crystal	space group	case	method	remark	average volume per atom [Å3/atom]
MgZr<sub>7</sub>	Immm	-	MACE-MPA-0 (machine-learned potential)	-	23.3
WPd2Ni2	C2/m	-	MACE-MPA-0 (machine-learned potential)	-	13.6
Mg<sub>2</sub>Au<sub>3</sub>TaO<sub>6</sub>	C2/m	-	DFT (r2SCAN)	-	12.8
In<sub>3</sub>BrCl<sub>5</sub>	Cmmm	-	r²SCAN+rVV10	-	30.9
ordered Mg<sub>0.5</sub>Hg<sub>0.5</sub>Te	C2/c	-	MACE-MPA-0+D3(BJ) (machine-learned potential)	-	29.6
Ag<sub>5</sub>Si	Amm2	-	DFT (r2SCAN)	-	16.9
ordered HgSe<sub>0.75</sub>Te<sub>0.25</sub>	R3m	-	hybrid DFT (HSE06)	-	30.9
Ni<sub>5</sub>Co<sub>2</sub>Sn	I4/mmm	at 5 GPa	hybrid DFT (HSE06)	doubtful	11.7
La<sub>2</sub>AlS	Cmcm	-	DFT (r2SCAN)	-	27.8
Co6GeB2	Immm	-	DFT (r2SCAN)	-	9.6
Ta2VMo	P4/mmm	-	DFT (r2SCAN)	-	16.4
CuGaGe	F-43m	-	DFT (r2SCAN)	-	16.3